Ag3Au (#12) by DFT-LDA => unit cell volume (16 atoms) 258.4 Å³